compound & symmetry & method & remark & result \\
\hline
cubic barium metastannate & - & GGA-PBE & - & conventional cell volume (Z = 1) 73.29 Å³; volume per atom 14.66 Å³ \\
graphite (carbon) & P6_3/mmc & OFR2 & - & cell volume (4 atoms) 35.60 Å³ \\
ZnB4In & Pmmm & SevenNet-0 (machine-learned potential) & doubtful: it relaxed to a cell whose proportions differ from the given one's by over 8% & volume of the unit cell 65.17 Å³; number of atoms in the cell 6 \\
Sr2Pd4Zn3Ga & P-4m2 & r²SCAN & - & cell volume V 196.7 Å³; number of formula units Z 1; volume per atom 19.67 Å³ \\
C10H15AuClOP & P-1 & r2SCAN+rVV10 & - & volume of the unit cell (Z = 2) 572.5 Å³ \\
BaCuCrAs2 & I-4m2 & SevenNet-l3i5 (machine-learned potential) & - & conventional cell volume 220.9 Å³; number of atoms in the cell 10 \\
yttrium orthoniobate & P-4m2 & MACE-MPA-0+D3(BJ) (machine-learned potential) & - & volume of the conventional unit cell 69.27 Å³; number of formula units Z 1; volume per atom 11.54 Å³ \\
RbOH·H2O & Cmc21 & r2SCAN+D3 & - & unit cell volume 268.3 Å³; number of formula units Z 4; volume per atom 11.18 Å³ \\
La2AgP2O & C2/m & SevenNet-0 (machine-learned potential) & - & conventional cell volume (24 atoms) 514.0 Å³ \\
Mg2TeO5 & C2/c & r²SCAN & - & unit cell volume (32 atoms) 352.3 Å³ \\
ScSnSe2I & I-4m2 & GGA-PBE & - & unit-cell volume (10 atoms) 341.8 Å³ \\
beta-quartz GeO2 & P6222 & MACE-MPA-0+D3(BJ) (machine-learned potential) & - & conventional cell volume 148.7 Å³; number of formula units Z 3; volume per atom 16.52 Å³ \\
ordered Zn0.4Hg0.6Se0.2Te0.8 & Imm2 & r²SCAN & - & unit cell volume (20 atoms) 628.4 Å³ \\
SrS6 & C2/c & r²SCAN & doubtful & unit-cell volume 754.9 Å³; number of formula units Z 4 \\
ordered Mg0.5Zn0.5Hf2 & P4/mmm & r2SCAN+rVV10 & - & cell volume V 124.7 Å³; number of atoms in the cell 6 \\
Li2Ni3RuO8 & Pm & r2SCAN+U & - & unit cell volume (14 atoms) 133.4 Å³ \\